Calculated properties

monoclinic AgSbSe (C2/m) by r2SCAN -> unit cell volume (12 atoms) 313.9 Å³